compound & space group & system & functional & E_ads(N) from r2SCAN [eV] & E_ads(O) from r2SCAN [eV] & r²SCAN adsorption energy difference ΔE_N* − ΔE_O* [eV] \\
\hline
Mo2OsIr2N & P3m1 & (0001)-oriented surface, slab: large & r2SCAN & -0.39 & 0.79 & -1.18 \\